Q: What does r2SCAN+rVV10 give for ZnInAsTe (No. 160)?
A: The total spin moment per formula unit is 0.00 μB.

Task: estimate the r2SCAN meta-GGA result for KLi<sub>2</sub>SbS<sub>4</sub> (No. 121).
Answer: total spin moment per formula unit 0.00 μB

Q: What does r2SCANh give for lanthanum cobalt nitride (LaCoN<sub>3</sub>) (No. 12)?
A: The total spin moment per formula unit is 0.00 μB.

Task: estimate the DFT (PBEsol) result for TiMn2Co6As6 (R-3) (remark: another spin order may be lower).
Answer: total spin moment per formula unit 5.97 μB

Task: estimate the DFT (PBEsol) result for intermetallic ScW<sub>2</sub> (No. 227).
Answer: total spin moment per formula unit 0.00 μB

Q: What does r2SCAN meta-GGA give for chromium cobalt gallium carbide (CrCo<sub>2</sub>GaC) (No. 123)?
A: The total spin moment per formula unit is 3.69 μB.

Task: estimate the r2SCAN+U result for thallium manganese chromium oxide (TlMnCrO<sub>6</sub>) (No. 5).
Answer: total spin moment per formula unit 4.00 μB

Q: What does DFT-LDA give for Ti2MnRu (Fm-3m)?
A: The total spin moment per formula unit is 0.19 μB.

Task: estimate the r2SCAN meta-GGA result for strontium iron thallium oxide (Sr<sub>2</sub>FeTl<sub>2</sub>O<sub>6</sub>) (No. 139).
Answer: total spin moment per formula unit 0.00 μB

Q: What does optB88-vdW give for TiFe6Ge6 (P6/mmm) (remark: other calculations of this phase find no net moment)?
A: The total spin moment per formula unit is 9.48 μB.

Task: estimate the r2SCAN+rVV10 result for SeSBr<sub>2</sub> (No. 9).
Answer: total spin moment per formula unit 0.00 μB

Task: estimate the r2SCAN+rVV10 result for GeSb<sub>2</sub>O<sub>7</sub> (No. 14).
Answer: total spin moment per formula unit 0.00 μB

Task: estimate the r2SCAN meta-GGA result for calcium magnesium zinc arsenide (CaMg<sub>3</sub>Zn<sub>2</sub>As<sub>4</sub>) (No. 164).
Answer: total spin moment per formula unit 0.00 μB

Task: estimate the r2SCAN+U result for juangodoyite Na2Cu(CO3)2 (P21/c) (remark: the magnetic order is undecided).
Answer: total spin moment per formula unit 1.00 μB

Task: estimate the r2SCAN+U result for SrLaCuFeO<sub>5</sub> (No. 9).
Answer: total spin moment per formula unit 0.00 μB

Task: estimate the r2SCAN meta-GGA result for sodium aluminum chromium selenide (Na<sub>3</sub>AlCr<sub>2</sub>Se<sub>6</sub>) (No. 12).
Answer: total spin moment per formula unit 6.0 μB

Task: estimate the HSE06 hybrid DFT result for intermetallic MnCo<sub>3</sub> (No. 187).
Answer: total spin moment per formula unit 8.79 μB

Q: What does r2SCAN meta-GGA give for Al15Si3P11 (Pmm2)?
A: The total spin moment per formula unit is 0.00 μB.

Task: estimate the r2SCAN+rVV10 result for manganese bismuth selenide (No. 227).
Answer: total spin moment per formula unit 0.00 μB

Q: What does HSE06 hybrid DFT give for tetragonal perovskite SRO (No. 140)?
A: The total spin moment per formula unit is 2.0 μB.

Task: estimate the r2SCAN meta-GGA result for FeAu2Cu (P4/mmm) (remark: another spin order may be lower).
Answer: total spin moment per formula unit 3.20 μB

Task: estimate the HSE06 hybrid DFT result for intermetallic LiSr<sub>2</sub>Bi (No. 225).
Answer: total spin moment per formula unit 0.00 μB

Task: estimate the r2SCAN meta-GGA result for ThRhSi3 (I4mm).
Answer: total spin moment per formula unit 0.00 μB

Q: What does r2SCAN+rVV10 give for zinc palladium oxide (ZnPdO<sub>3</sub>) (No. 161)?
A: The total spin moment per formula unit is 0.00 μB.